Na4WMo3O14 (P21) was studied in r²SCAN, where its total spin moment per formula unit equals 0.00 μB.

Within r2SCAN+rVV10, MgB₄O₇ (magnesium tetraborate) (R3̄, rhombohedral) is found to have a total magnetic moment of 0.00 μB/formula unit.

Co2Ag2Cu3 (Cm) was studied in GGA-PBEsol (remark: another spin order may be lower), where its net moment equals 3.12 μB/formula unit.

Within r2SCAN+rVV10, Ca₂AgCl₅ (Cm, monoclinic) is found to have a magnetic moment per formula unit of 0.00 μB.

YTaF₈ (Pm3̄m, cubic) was studied in r2SCAN+rVV10, where its magnetic moment per formula unit equals 0.00 μB.

Within r²SCAN, GaSi₃ (P3, trigonal) is found to have a M_tot per f.u. of 0.00 Bohr magnetons.

Within r2SCAN+rVV10, PtSnS (R3, rhombohedral) is found to have a total magnetic moment of 0.00 μB/formula unit.

Within r2SCAN+U, Li3Fe3O8 (C2/m) is found to have a M_tot per f.u. of 11.00 Bohr magnetons.